silver copper tantalum sulfide AgCu2TaS4 (space group P-42m), (001) slab, outermost layer half a plane of Ag, subsurface 2 S
functional: r2SCAN meta-GGA
unoccupied surface-state depth (Ec − Ess): 0.57 eV
isotropic part of the surface stress tensor (positive for tension): 0.0 N/m

Ge, O interstitial next to Bi at a substitutional site (O_i–Bi_Ge)
functional: r2SCAN meta-GGA
remark: the host may rearrange around Bi_Ge–O_i(-1)
(+/-) charge transition level above the VBM: 0.53 eV

cesium thallium zirconium bromide CsTlZrBr6 (space group R3)
functional: HSE06+BSE
Eb^exc of the direct-exciton ground state: 1.112 eV
photon energy of the first optically allowed exciton resonance: 2.939 eV
BSE refractive index at 589 nm: 2.278

cadmium tantalum aluminum boride Cd2TaAlB8 (space group P6/mmm), lattice parameters set to Mg2TaAlB8 values
functional: MS0
computed Eg: 0.00 eV

cesium manganese selenide Cs2MnSe2 (space group Ibam)
functional: r2SCAN+rVV10
energy above the hull (EAH): 0.0 meV per atom
E_coh per atom: 3.40 eV/atom
crystallographic density Dx: 4.47 g/cm3

intermetallic Sc2NiGa8 (space group P4/mmm)
functional: r2SCAN meta-GGA
ρλ figure of merit along the worst transport axis: 24.7 ×10⁻¹⁶ Ω m²

bcc Cr, biaxially strained by -1% in the (001) plane
functional: PBEsol+DMFT
long-time d-shell moment in the paramagnet (maximum over sites): 0.119 Bohr magnetons
highest instantaneous on-site magnetic moment of the d electrons: 1.918 Bohr magnetons
quasiparticle mass enhancement: 1.230

IrGe (space group Pnma)
functional: r2SCAN meta-GGA
avg. Bader vol. (Ir): 18.5 Å^3
avg. Bader vol. (Ge): 12.7 Å^3